- H4 Mn1 N2 O4 S1 in No. 56: r2SCAN E above hull 117 meV atom⁻¹, cohesive energy 4.00 eV/atom, calculated density 2.67 g cm⁻³
- magnesium tantalum sulfide MgTa$_{2}$S$_{4}$ in No. 44: r2SCAN energy of the nonpolar reference structure relative to the polar phase 319 meV atom⁻¹
- Nb-Mn-Al compound NbMn$_{4}$Al in No. 216: PBEsol compression modulus 232 GPa
- calcium niobium nitride Ca$_{2}$NbN$_{3}$ in No. 36, 600 K: r2SCAN third-order anharmonic force in classically sampled thermal configurations as a percent of the harmonic force 20, four-phonon percentage of the total scattering rate of heat-carrying phonons 6, percentage of κ$_{lat}$ carried by phonon coherences 5
- Lu1 O4 Sb1 in No. 12: HSE06+BSE (remark: doubtful) binding energy E$_{bind}$ of the lowest momentum-direct exciton 0.842 eV, energy of the first bright exciton 3.911 eV, refractive index n at 589 nm with electron-hole interaction 1.888
- zirconium oxide Zr$_{4}$O in No. 221: r2SCAN average Bader charge of Zr 0.39 e, average Bader charge of O -1.55 e
- Sr-Au-Ga compound Sr$_{2}$AuGa$_{7}$ in No. 99: r2SCAN interband contribution to ε$_{2}$ at 0.5 eV 58, interband contribution to ε$_{2}$ at 0.75 eV 30, interband contribution to ε$_{2}$ at 1 eV 24, interband contribution to ε$_{2}$ at 1.25 eV 18, interband contribution to ε$_{2}$ at 1.5 eV 21, interband contribution to ε$_{2}$ at 2 eV 23
- Ag3Ni(PO4)2 in C2/m: HSE06 calculated E$_{gap}$ 0.00 eV
- O6 P2 Pt1 in No. 53: GW (G₀W₀@r2SCAN) calculated direct band gap 5.71 eV, Z$_{VBM}$ 0.80, quasiparticle renormalization factor Z at the CBM 0.81, calculated band gap including spin-orbit coupling 5.39 eV, calculated minimum vertical band gap in the presence of SOC 5.46 eV
- Ir-Rh-Ni compound Ir$_{2}$RhNi in No. 119: r2SCAN (remark: without LO-TO splitting) top zone-centre optical mode 233 cm-1
- Ca-Pt-Al compound Ca$_{2}$Pt$_{3}$Al$_{9}$ in No. 63: r2SCAN rms displacement u$_{rms}$ of Ca along [100] at T = 298 K 0.081 Å, rms vibrational amplitude of Ca in the b direction at 298 K 0.077 Å, rms displacement of Ca along c at 298 K 0.076 Å, rms displacement u$_{rms}$ of Pt along [100] at T = 298 K 0.061 Å, rms vibrational amplitude of Pt in the b direction at 298 K 0.063 Å, rms displacement of Pt along c at 298 K 0.065 Å
- Mo-Co compound MoCo$_{5}$ in No. 189: r2SCAN modulus of rigidity 93.0 GPa, Young modulus 245 GPa, Poisson's ratio ν 0.32, calculated density 9.55 g cm⁻³, bulk modulus B 220 GPa, elastic anisotropy (universal index) 0.20
- Br9 Rb3 Sb2 in No. 14, Br vacancy defect, defect on 4e at 0.18, 0.7, 0.61, at the chemical potentials of the phases the host would decompose to: r2SCAN+rVV10 with HSE06 band edges defect formation energy at mid-gap 1.16 eV
- lithium plutonium zirconium selenide LiPuZrSe$_{4}$ in No. 74: r2SCAN+rVV10 shortest Li–Se distance 2.55 Å, shortest Zr–Se distance 2.68 Å, shortest Pu–Se distance 2.88 Å
- orthorhombic TiP$_{2}$S$_{6}$(110)/cubic CaO(100): r2SCAN+rVV10 work of interfacial separation 0.27 J/m^2, minimum atom–atom distance between film and substrate 2.98 Å, interface dipole Δ 1.13 eV
- O2 Te1 in No. 2: r2SCAN+rVV10 and r2SCAN vibrational frequency with the highest IR intensity 239 cm-1, integrated IR intensity (strongest peak) 359 km/mol, total infrared intensity 3219 km/mol, max. polar LO freq. 756 cm-1
- Fe3GaAs in P-6m2: r2SCAN Fe 3d orbital occupancy per atom 6.8, centroid of the occupied Fe 3d PDOS (E$_{F}$ = 0) -2.74 eV, Ga 4s orbital occupancy per atom 1.3, centroid of the occupied Ga 4s PDOS (E$_{F}$ = 0) -7.44 eV, Ga 4p orbital occupancy per atom 2.5, centroid of the occupied Ga 4p PDOS (E$_{F}$ = 0) -3.90 eV
- Nb-Pd-Cu compound NbPd$_{2}$Cu$_{2}$ in No. 12: r2SCAN Nb 4d partial density of states at the Fermi level per eV per Nb atom 0.75, Pd 4d partial density of states at the Fermi level per eV per Pd atom 0.20, Cu 3d partial density of states at the Fermi level per eV per Cu atom 0.059
- Co4B6O13 in I-43m, (110) surface, ending in half a plane of B over 2 O, from the bulk band edges: r2SCAN+U conduction band minimum below the vacuum level 3.63 eV
- KHSO$_{5}$·H$_{2}$O in No. 15: r2SCAN+rVV10 band-gap shift per unit pressure -12.2 meV/GPa, calculated derivative of the band gap with respect to ln V 0.31 eV, calculated change in the smallest direct energy gap per unit volumetric strain 0.13 eV, bulk modulus B 25.2 GPa
- C$_{14}$H$_{11}$Cl$_{2}$NO in No. 9: r2SCAN+rVV10 effective electron mass in the c direction 4.6 m_0, m$_{e}$*[010] 11 m_0
- La-Au-Bi compound La$_{3}$Au$_{3}$Bi$_{4}$ in No. 220, Au 4f, reference: gold, in space group 225: r2SCAN BE relative to the VBM 84.60 eV, core-level shift 0.60 eV, initial-state component of the XPS chemical shift 0.42 eV, BE shift due to core-hole screening 0.18 eV
- (H3O)In(HPO3)2 in P63mc: r2SCAN refractive index n$_{⊥}$ for polarisation normal to c 1.639, refractive index for light polarized along the c axis 1.540
- CaY2Ga9 in P4/mmm: r2SCAN real part of the dielectric constant at a wavelength of 633 nm -24, imaginary part of the dielectric function at 633 nm 33
- Mg-Hf-Rh-In compound MgHfRhIn in No. 99: r2SCAN Hf magnetic moment 0.09 μB
- potassium copper sulfide KCuS in No. 62, substitutional N impurity at the S site: r2SCAN+rVV10 with HSE06 band edges emission FWHM at 300 K for hole capture in charge state -1 0.33 eV
- sinoite (Si$_{2}$N$_{2}$O), substitutional F impurity at the O site: HSE06 metastable E(+/0) - E$_{VBM}$ 4.51 eV, metastable E$_{CBM}$ - E(+/0) 2.10 eV, metastable E(0/-) - E$_{VBM}$ 3.26 eV, metastable E$_{CBM}$ - E(0/-) 3.35 eV
- Mn-Rh compound Mn$_{5}$Rh$_{3}$ in No. 65: r2SCAN Drude plasma energy ħΩ_p 3.04 eV, rms electron group velocity at E$_{F}$ 3.60 ×10⁵ m/s, electrical resistivity times electron MFP 21.2 ×10⁻¹⁶ Ω m², ω$_{p}$,min 2.84 eV, largest principal plasma frequency 3.34 eV, ρλ along the most favorable axis 17.3 ×10⁻¹⁶ Ω m²
- chromium tantalum oxide CrTaO$_{4}$ in No. 65: r2SCAN+U splitting between the top valence band and the next same-spin band 0.79 eV
- yttrium germanide YGe$_{2}$ in No. 65: r2SCAN avg. Bader vol. (Y) 15.7 Å3, avg. Bader vol. (Ge) 24.4 Å3
- Nb-Mo compound Nb$_{9}$Mo in No. 11: r2SCAN molybdenum electric field gradient (V$_{zz}$) 1.20 ×10²¹ V/m², asymmetry parameter η of the Mo EFG tensor 0.35, unsigned quadrupole coupling constant (QCC) of Mo 0.639 MHz, frequency of the uppermost Mo NQR line 0.187 MHz
- Ta$_{2}$O$_{5}$ glass, substitutional I impurity at the O site, site average: HSE06 (remark: this method failed its lab check; a learned potential made the glass) E(+/0) - E$_{VBM}$ 4.30 eV, E$_{CBM}$ - E(+/0) 0.59 eV, E(0/-) - E$_{VBM}$ 4.29 eV, E$_{CBM}$ - E(0/-) 0.59 eV